{"compound": "Y3LuO8", "space_group": "Cm", "method": "r2SCAN", "mean distance from Y to its 7 nearest neighbours [Å]": 2.323, "mean distance from Lu to its 7 nearest neighbours [Å]": 2.293}